DFT results

Calculations on orthorhombic Ba3Be4Si4B4O21 [Pmn21, no. 31] with DFT (r2SCAN) yield a shear modulus G of 73 GPa and a Young's modulus of 174 GPa.
Calculations on rhombohedral Pt3Cu [R-3m, no. 166] with DFT (r2SCAN) yield a reflectance at 450 nm of 66 %, a reflectance at 550 nm of 72 %, a reflectance at 633 nm of 73 % and a reflectance at 650 nm of 74 %.
Calculations on KInTe2 [I4/mcm] (at 300 K) with r²SCAN+rVV10 yield a phononic part of the thermal conductivity of 1.8 W/m-K, a κ_lat without phonon-isotope scattering of 1.8 W/m-K, a lattice thermal conductivity of a polycrystal with 100 nm grains of 1.2 W/m-K, a lattice thermal diffusivity α_L of 1.5 mm²/s, a volumetric heat capacity at constant volume of 1.19 MJ/(m³ K) and a specific-heat-weighted anharmonic phonon linewidth in percent of frequency of 2.4.
Calculations on NiCu5Al6 [Cmmm] with DFT (r2SCAN) yield an ε_2^inter(0.5 eV) of 27, an ε_2^inter(0.75 eV) of 26, an ε_2^inter(1 eV) of 42, an ε_2^inter(1.25 eV) of 36, an ε_2^inter(1.5 eV) of 45 and an ε_2^inter(2 eV) of 34.
With r²SCAN+rVV10 shifted to the HSE06 gap, we obtain for orthorhombic K2PrI5 [Pnma, no. 62] a long-wavelength index of refraction of 2.02, a high-frequency dielectric constant of 4.08, an optical constant n at 589 nm of 2.10, a double refraction at long wavelengths of 0.028, an optical birefringence at 589 nm of 0.034 and an Abbe's number of 18.
Calculations on monoclinic AuGaS2 [Cc, no. 9] with DFT (r2SCAN) yield a highest linear electro-optical (Pockels) coefficient of 3.08 pm/V, a largest product of the cubed refractive index and the Pockels coefficient of 55.7 pm/V and a max. EO figure of merit n³r/ε_r (ε_r parallel to the field) of 6.22 pm/V.
With DFT (r2SCAN), we obtain for orthorhombic ScCoZn [Imma, no. 74] a magnetic moment on the scandium atom of -0.19 μB and a magnetic moment on the cobalt atom of 1.60 μB.
With DFT (r2SCAN), we obtain for monoclinic K2MoO3S [C2/m, no. 12] (remark: without LO-TO splitting) a highest optical phonon frequency at Γ of 902 cm-1.
Calculations on tetragonal SrLa2InO [P4/mmm, no. 123] with r²SCAN+rVV10 yield a Bader partial charge averaged over Sr sites of 1.22 e, a Bader partial charge averaged over La sites of 1.16 e, a Bader partial charge averaged over In sites of -2.04 e and a Bader partial charge averaged over O sites of -1.49 e.
Calculations on the Ru 3d5/2 core level of La2RuZn [P21/m] with hybrid DFT (HSE06) yield a BE relative to E_F of 277.16 eV.
Calculations on Sb on Ge's site in TiGeO4 [Cmmm] with r²SCAN with HSE06 band edges (remark: further charges may be stable) yield an unpaired-electron count n_unp at a net charge of +1 of 0.00 and an unpaired-electron count n_unp at a net charge of 0 of 1.
Calculations on HfCoAs2 [P4/nmm] with DFT (r2SCAN) yield a product of resistivity and electron mean free path along the least favourable axis of 25.6 ×10⁻¹⁶ Ω m² and a transport spin polarization P_t of 9 %.
With r²SCAN+U+rVV10, we obtain for triclinic TlCoCl4 [P-1, no. 2] a Tl 6s orbital occupancy per atom of 1.9, a DOS-weighted average of E − E_VBM over occupied Tl 6s states of -2.72 eV, a Tl 6p orbital occupancy per atom of 0.8, a Co 3d orbital occupancy per atom of 7.0, a DOS-weighted average of E − E_VBM over occupied Co 3d states of -4.54 eV and a Cl 3p orbital occupancy per atom of 5.4.
Calculations on cubic CdTe (110) on top of monoclinic GdNbO4 (110) with r²SCAN+rVV10 yield an ideal work of separation (W_sep) of 0.445 J/m2, a shortest film–substrate distance of 2.29 Å and an interfacial dipole energy of 1.30 eV.
Calculations on tetragonal ordered CaTe0.2Se0.8 [I4/m, no. 87] with r²SCAN+rVV10 yield a bulk modulus B_0 of 51 GPa.
Calculations on Zr2Ga3 [Cmcm] with SevenNet-0 (machine-learned potential) (remark: without LO-TO splitting) yield a highest optical phonon frequency at Γ of 297 cm-1.
With DFT (r2SCAN), we obtain for the (110) facet of monoclinic Cs4Tl2Ti2O7 [P21/c, no. 14] a specific surface energy of 0.27 J/m2.
With r²SCAN with HSE06 band edges, we obtain for Al substituting for Ge in chalcopyrite BeGeAs2 (in the growth environment that most promotes this defect) a charge-state 0 formation energy (E_F at the VB maximum) of 0.50 eV and a charge-state -1 formation energy (E_F at the VB maximum) of 0.53 eV.
With r²SCAN+rVV10, we obtain for triclinic C38H38O2 [P-1, no. 2] an a-axis hole mass m_h,a of 1.1 m₀ and a hole effective mass along b* of 13 m₀.
Calculations on Ti2C [Fd-3m] with DFT (r2SCAN) yield a shear modulus G of 81 GPa and a Young's modulus of 206 GPa.
Calculations on PbPdPt2O6 [Cmmm] with GAM yield a lowest Γ-point phonon frequency excluding acoustic modes (imaginary reported as negative) of 71.10 cm-1.
With r²SCAN with HSE06 band edges, we obtain for B substituting for Si in 21R-silicon carbide (3a site at (0, 0, 0.24)) (remark: further charges may be stable) an unpaired-electron count n_unp at a net charge of 0 of 1 and an unpaired-electron count n_unp at a net charge of -1 of 0.00.
With PBEsol+DMFT, we obtain for Mo2CrN [P63/mmc] a maximum PM-phase persistent d-shell moment of 3.285 μB and a largest equal-time local magnetic moment of any d shell of 3.645 μB.
Calculations on orthorhombic La8CoNiRh2 [Cmmm, no. 65] with DFT (r2SCAN) yield a real relative permittivity (n² − k²) at 633 nm of -5.6 and an imaginary permittivity ε″ at 633 nm of 16.